First-principles data

PBEsol run on Co3Ir (Immm) finished: theoretical band gap = 0.00 eV